Calculated properties

| formula | space group | functional | result |
|---|---|---|---|
| BeBa2P2 | Ibam | r²SCAN+rVV10 | Fröhlich electron–LO-phonon coupling constant α for the conduction band 0.90; large electron polaron binding energy 28.5 meV; average LO phonon energy 32 meV; ε_static (polaron model input) 19.2 |
| BaMg2P2 | P-3m1 | r²SCAN+rVV10 | Fröhlich electron–LO-phonon coupling constant α for the conduction band 0.97; large electron polaron binding energy 34.6 meV; Fröhlich coupling constant for holes 1.09; hole Fröhlich polaron binding energy E_pol 39.1 meV; average LO phonon energy 35 meV; ε_static (polaron model input) 14.0 |
| Cu4LiBr5 | Imm2 | r2SCAN | Fröhlich electron–LO-phonon coupling constant α for the conduction band 0.90; large electron polaron binding energy 21.2 meV; Fröhlich coupling constant for holes 2.16; hole Fröhlich polaron binding energy E_pol 52.1 meV; optical dielectric constant entering the Fröhlich polaron model 4.37; ε_static (polaron model input) 6.4 |
| ZrMgN2 | R-3m | PBEsol | Fröhlich electron–LO-phonon coupling constant α for the conduction band 0.78; large electron polaron binding energy 60.5 meV; optical dielectric constant entering the Fröhlich polaron model 8.83; ε_static (polaron model input) 48.3; average LO phonon energy 76 meV |
| Rb2BeSe2 | Ibam | r²SCAN+rVV10 | Fröhlich electron–LO-phonon coupling constant α for the conduction band 1.56; large electron polaron binding energy 39.5 meV; Fröhlich coupling constant for holes 3.75; hole Fröhlich polaron binding energy E_pol 94.9 meV; average LO phonon energy 25 meV; ε_static (polaron model input) 7.1 |
| Be4IBrF6 | Cm | r2SCAN | Fröhlich electron–LO-phonon coupling constant α for the conduction band 1.79; large electron polaron binding energy 147.5 meV; average LO phonon energy 80 meV; optical dielectric constant entering the Fröhlich polaron model 2.23 |
| CdNa2S2 | P-3m1 | r2SCAN | Fröhlich electron–LO-phonon coupling constant α for the conduction band 1.55; large electron polaron binding energy 42.9 meV; optical dielectric constant entering the Fröhlich polaron model 4.85; ε_static (polaron model input) 16.6; average LO phonon energy 27 meV |
| BiI3 | P-31m | r²SCAN+rVV10 | Fröhlich electron–LO-phonon coupling constant α for the conduction band 1.58; large electron polaron binding energy 24.9 meV; Fröhlich coupling constant for holes 4.31; hole Fröhlich polaron binding energy E_pol 72.1 meV; average LO phonon energy 16 meV; ε_static (polaron model input) 13.4 |
| 2H-CdI2 | - | r²SCAN+rVV10 | Fröhlich electron–LO-phonon coupling constant α for the conduction band 2.11; large electron polaron binding energy 34.2 meV; Fröhlich coupling constant for holes 2.81; hole Fröhlich polaron binding energy E_pol 46.1 meV; average LO phonon energy 16 meV; ε_static (polaron model input) 9.8 |
| PtMgF6 | R-3 | r2SCAN | Fröhlich electron–LO-phonon coupling constant α for the conduction band 5.57; Fröhlich coupling constant for holes 5.55; average LO phonon energy 64 meV; optical dielectric constant entering the Fröhlich polaron model 2.56; ε_static (polaron model input) 4.5 |
| defect chalcopyrite Ga2HgSe4 | I-4 | r²SCAN+rVV10 | Fröhlich electron–LO-phonon coupling constant α for the conduction band 0.51; large electron polaron binding energy 10.4 meV; Fröhlich coupling constant for holes 1.01; hole Fröhlich polaron binding energy E_pol 20.3 meV; average LO phonon energy 20 meV; ε_static (polaron model input) 12.3 |
| BiLiO2 | P2/c | r2SCAN | Fröhlich electron–LO-phonon coupling constant α for the conduction band 1.37; large electron polaron binding energy 81.2 meV; Fröhlich coupling constant for holes 2.50; hole Fröhlich polaron binding energy E_pol 151.9 meV; optical dielectric constant entering the Fröhlich polaron model 4.56; ε_static (polaron model input) 10.7 |